| Crystal | Symmetry | Theory | Result |
|---|---|---|---|
| NiPt$_{2}$Hf | P4/mmm, tetragonal | DFT-HSE06 | unit cell volume (Z = 1) 59.97 Å³ |
| diamond cubic Si | Fd-3m | DFT-PBEsol | cell volume (8 atoms) 160.3 Å³ |
| SnGe$_{3}$ | P3m1, trigonal | r²SCAN+rVV10 | unit cell volume (8 atoms) 204.1 Å³ |
| silver orthothiophosphate | Pmn2$_{1}$, orthorhombic | PET-OMat-S+D3(BJ) (machine-learned potential) | unit cell volume 329.4 Å³; number of formula units Z 2; volume per atom 20.59 Å³ |